Within r²SCAN, Ta4Nb4W in I4/mmm is found to have a real part of the relative permittivity at 633 nm of -1.7 and an ε″(633 nm) of 15. Within r²SCAN, InTaO4 in Pnc2 is found to have a Fröhlich α (electrons) of 2.59, a polaron binding energy for electrons of 200 meV, an electron effective mass including polaronic renormalisation of 2.1 m0, a hole polaron coupling constant (Froehlich alpha) of 3.52, an Eb (hole polaron) of 275 meV and a polaron effective mass mp* (holes) of 5.9 m0. Within HSEsol, tetragonal PdPb2 in I4/mcm is found to have a ΔEf of -0.30 eV/atom. PtSTe/hafnium nitride chloride bilayer was studied in r2SCAN+rVV10, where its E_bind equals 12.9 meV/Å², its vertical distance between the layers equals 3.70 Å and its interfacial dipole step ΔV equals 0.0968 eV. rhombohedral SrY3Rh8 in R3m was studied in r²SCAN, where its EFG tensor eigenvalue Vzz for Sr equals -0.21 ×10²¹ V/m², its ηQ(Sr) equals 0.00, its Sr quadrupolar coupling magnitude equals 1.51 MHz and its highest ν_NQR(Sr) equals 0.252 MHz. N-type carriers in monoclinic AuO in C2/c was studied in HSE06 with spin–orbit coupling, where its absolute Seebeck coefficient S(T = 600 K) at doping level N = 1e+18 cm⁻³ equals 33 uV/K, its absolute Seebeck coefficient S(T = 600 K) at doping level N = 1e+19 cm⁻³ equals 22 uV/K, its absolute Seebeck coefficient S(T = 600 K) at doping level N = 1e+20 cm⁻³ equals -81 uV/K and its absolute Seebeck coefficient S(T = 600 K) at doping level N = 1e+21 cm⁻³ equals -86 uV/K. CaMg2P2O8 in R-3 was studied in HSE06+BSE, where its binding energy of the first direct exciton equals 0.799 eV, its energy of the lowest optically active exciton equals 6.590 eV and its n at 589 nm including e–h interaction equals 1.745. Within r²SCAN, monoclinic Na2Tl3PuO6 in C2/m is found to have a valence-band separation Ev1 − Ev2 within the VBM spin channel of 0.30 eV. Within r2SCAN+rVV10, Cs3BaGe2Cl9 in P-3m1 is found to have a Ge quadrupolar coupling magnitude of 0.875 MHz and a highest ν_NQR(Ge) of 0.146 MHz. Within r²SCAN, triclinic InGaSb2O8 in P-1 is found to have a static relative permittivity of 12.4. Pr on In's site in Mg2In2Se5 in P-3m1 was studied in HSE (remark: 4f levels left out), where its transition level ε(2+/0) measured from the VBM equals 0.16 eV and its transition level ε(2+/0) measured down from the CBM equals 1.29 eV. Within r2SCAN+U, orthorhombic MnCr2TaO8 in Cmmm is found to have a Weiss temperature θW of 298 K. Within r²SCAN, rhombohedral NiGeO3 in R-3 is found to have an atomic volume of 9.6 Å^3/atom. trigonal In3BN2P2 in P3m1 was studied in PET-OMAD-S (machine-learned potential), where its atomic volume equals 16.8 Å^3/atom. tetragonal MoMnAl2 in P4mm was studied in r²SCAN (remark: metallic, and in good metals electrons carry most of the heat), where its bulk-to-shear modulus ratio equals 1.35, its speed of sound (longitudinal) equals 7.16 km/s, its vt equals 4.37 km/s, its average sound speed v_avg equals 4.83 km/s, its T_Debye equals 602 K and its lower limit of lattice thermal conductivity equals 1.6 W/m·K. Within r²SCAN, orthorhombic LaPtSn2 in Cmcm is found to have a number of 5s electrons per tin atom in filled states of 1.4, a centre of gravity of the occupied Sn 5s states with respect to the Fermi energy of -7.72 eV, a number of 5p electrons per tin atom in filled states of 2.7 and a centre of gravity of the occupied Sn 5p states with respect to the Fermi energy of -3.07 eV.